DFT results

According to DFT (r2SCAN), Co2Ni6Pt (C2/m) has an elastic constant (C11) of 349 GPa, an elastic constant (C12) of 187 GPa, an elastic constant (C13) of 133 GPa, an elastic constant (C22) of 295 GPa, an elastic constant (C23) of 188 GPa and an elastic constant (C33) of 342 GPa. According to DFT (r2SCAN), CdMg2SeTe2 (I-4m2, tetragonal) has a hole mass (harmonic mean over directions) of 0.406 m_e. According to DFT (r2SCAN), MoN4SiZn2 (Cm, monoclinic) has a volume of 10.4 Å³ per atom. According to HSE12, L12 CoNi3 has a computed band gap of 0.00 eV. At the DFT (r2SCAN) level, an OsPt gate electrode on amorphous HfO2 (remark: a learned potential made the glass; this method failed a lab check: effective work function on HfO₂) shows an effective work function of 4.85 eV. At the r²SCAN+rVV10 level, Ag2CdSSe3Sn (11-2) (Cm, monoclinic) (Se termination above Sn, Se and Ag, from the bulk band edges) shows a surface electron affinity of 5.22 eV. According to DFT (r2SCAN), CuSiZr (I4/mmm, tetragonal) has a computed band gap of 0.00 eV. At the r²SCAN+rVV10 level, BaAu2P4(011) on Si(111) shows a shortest distance across of 2.23 Å. At the r²SCAN+U shifted to the HSE06 gap level, O4Ra2U (Pbam, orthorhombic) shows a refractive index at long wavelengths of 2.05, an electronic permittivity of 4.22, a refractive index at 589 nm of 2.12, a birefringence at long wavelengths of 0.119, a birefringence at 589 nm of 0.145 and an onset of direct absorption at 1 per μm of 1.59 eV. According to r²SCAN+U+rVV10 shifted to the HSE06 gap, Br4Cs2Ti (I4/mmm, tetragonal) has a refractive index at long wavelengths of 1.77, an electronic permittivity of 3.13, a refractive index at 589 nm of 1.81, a birefringence at long wavelengths of 0.004, a birefringence at 589 nm of 0.003 and a Abbe number of 28. At the DFT (r2SCAN) level, HfZrS (P3m1) shows a shear modulus of 60.5 GPa, a Young's modulus of 158 GPa, a Poisson ratio of 0.30, a density of 8.43 g/cm³, a hydrostatic bulk modulus of 133 GPa and a universal anisotropy index of 1.9. According to hybrid DFT (HSE06), As2CrCuSr (100) (I-4m2, tetragonal) (4.0 Å thick film) (remark: doubtful) has a surface electron affinity of 4.11 eV.